Crystal  Space group  Method  Result
BaSr2CaCu  P4/mmm  r2SCAN  electric field gradient V<sub>zz</sub> at Ba -3.43 ×10²¹ V/m²; EFG asymmetry parameter η at the Ba site 0.00; absolute value of the nuclear quadrupole coupling constant of barium 19.6 MHz; highest nuclear quadrupole resonance frequency of barium 9.80 MHz; electric field gradient V<sub>zz</sub> at Sr -5.11 ×10²¹ V/m²; EFG asymmetry parameter η at the Sr site 0.24
orthorhombic CsAuAmSe<sub>3</sub>  Cmcm, No. 63  r2SCAN+rVV10  electric field gradient V<sub>zz</sub> at Cs 6.06 ×10²¹ V/m²; EFG asymmetry parameter η at the Cs site 0.57; absolute value of the nuclear quadrupole coupling constant of cesium 0.502 MHz; highest nuclear quadrupole resonance frequency of cesium 0.104 MHz
tetragonal NbRuPt<sub>2</sub>  P4/mmm, No. 123  r2SCAN  electric field gradient V<sub>zz</sub> at Nb 0.43 ×10²¹ V/m²; EFG asymmetry parameter η at the Nb site 0.00; absolute value of the nuclear quadrupole coupling constant of niobium 3.35 MHz; highest nuclear quadrupole resonance frequency of niobium 0.558 MHz; EFG asymmetry parameter η at the Ru site 0.00
tetragonal Zr<sub>10</sub>NiSnSb<sub>4</sub>  I422, No. 97  r2SCAN  electric field gradient V<sub>zz</sub> at Ni 4.37 ×10²¹ V/m²; EFG asymmetry parameter η at the Ni site 0.00; absolute value of the nuclear quadrupole coupling constant of nickel 17.1 MHz; highest nuclear quadrupole resonance frequency of nickel 8.56 MHz; electric field gradient V<sub>zz</sub> at Sn 9.86 ×10²¹ V/m²; EFG asymmetry parameter η at the Sn site 0.00
orthorhombic BaGdAgTe<sub>2</sub>Se  Cmcm, No. 63  r2SCAN+rVV10  electric field gradient V<sub>zz</sub> at Gd -2.90 ×10²¹ V/m²; EFG asymmetry parameter η at the Gd site 0.94; absolute value of the nuclear quadrupole coupling constant of gadolinium 89.1 MHz; highest nuclear quadrupole resonance frequency of gadolinium 50.7 MHz; electric field gradient V<sub>zz</sub> at Te 12.9 ×10²¹ V/m²; EFG asymmetry parameter η at the Te site 0.11
tetragonal SrNiIn<sub>5</sub>  P4/mmm, No. 123  r2SCAN  electric field gradient V<sub>zz</sub> at Sr 1.51 ×10²¹ V/m²; EFG asymmetry parameter η at the Sr site 0.00; absolute value of the nuclear quadrupole coupling constant of strontium 11.2 MHz; highest nuclear quadrupole resonance frequency of strontium 1.86 MHz; electric field gradient V<sub>zz</sub> at Ni -1.06 ×10²¹ V/m²; EFG asymmetry parameter η at the Ni site 0.00
trigonal Ta<sub>3</sub>Mn<sub>8</sub>In  P3m1, No. 156  r2SCAN  electric field gradient V<sub>zz</sub> at In 3.26 ×10²¹ V/m²; EFG asymmetry parameter η at the In site 0.78; absolute value of the nuclear quadrupole coupling constant of indium 60.9 MHz; highest nuclear quadrupole resonance frequency of indium 9.63 MHz
orthorhombic ScCuAl<sub>4</sub>  Cmcm, No. 63  r2SCAN  electric field gradient V<sub>zz</sub> at Sc 2.00 ×10²¹ V/m²; EFG asymmetry parameter η at the Sc site 0.51; absolute value of the nuclear quadrupole coupling constant of scandium 10.6 MHz; highest nuclear quadrupole resonance frequency of scandium 2.22 MHz; electric field gradient V<sub>zz</sub> at Cu 1.99 ×10²¹ V/m²; EFG asymmetry parameter η at the Cu site 0.07